Simulation summary

With rigid-ion Morse (force field), we obtain for the barium magnesium oxide BaMgO2 (space group P4/nmm) a volume of the unit cell of 121.8 Å³ and a number of formula units Z of 2.
With PET-OMAD-S (machine-learned potential), we obtain for AlB2P2As (space group Imm2) a unit cell volume of 177.4 Å³ and a number of formula units Z of 2.
With r2SCAN+rVV10, we obtain for CsHI2 (space group C2/c) a conventional cell volume of 719.6 Å³ and a number of formula units Z of 4.
With PET-OMat-S (machine-learned potential), we obtain for intermetallic MnVPt6Ni (space group Fmm2) a unit-cell volume (36 atoms) of 525.5 Å³.
With AM05, we obtain for PtNiGeSi (space group P2_1/m) a unit-cell volume of 112.5 Å³ and a number of formula units Z of 2.
Calculations on NaAsS2 (space group P21/c) with HSEsol yield a cell volume V of 363.8 Å³ and a number of formula units Z of 4.
With r2SCAN+rVV10, we obtain for dehydroxylated pyrophyllite (Al2Si4O11) a unit cell volume of 217.1 Å³ and a number of formula units Z of 1.
Calculations on Tm2GeO5 (space group P2_1/c) with HSE06 hybrid DFT yield a volume of the conventional unit cell of 413.8 Å³ and a number of formula units Z of 4.
Calculations on Li4O(SO4) (space group F-43m) with r2SCAN+D4 yield a volume of the conventional unit cell (Z = 4) of 466.8 Å³ and a volume per atom of 11.67 Å³.
With r2SCAN meta-GGA, we obtain for CsLa4Zn2GeAsO5 (space group P2_1/m) a unit-cell volume of 573.2 Å³, a number of atoms in the cell of 28 and a volume per atom of 20.47 Å³.
With DFT (PBEsol), we obtain for the yttrium scandium indium carbide YSc2InC (space group P4/mmm) a conventional cell volume (Z = 1) of 99.50 Å³.
With r2SCAN+U, we obtain for the strontium manganese zirconium oxide Sr2MnZrO6 (space group Fm-3m) a volume of the unit cell (40 atoms) of 496.4 Å³.
Calculations on Ga4TeSe2S (space group P2/m) with HSE06+D3 yield a unit cell volume of 409.7 Å³ and a number of formula units Z of 2.
Calculations on HfTiAu2Cu2In2 (space group I-4) with MACE-MPA-0 (machine-learned potential) yield a volume of the unit cell of 575.1 Å³ and a number of formula units Z of 4.
Calculations on KSr2Cr4P4 (space group P4/nmm) with r2SCAN+rVV10 yield a cell volume V of 495.0 Å³, a number of formula units Z of 2 and a volume per atom of 22.50 Å³.
With PET-OMAD-S (machine-learned potential), we obtain for intermetallic TaVNi6 (space group Cmmm) a unit cell volume (16 atoms) of 181.7 Å³ and a volume per atom of 11.36 Å³.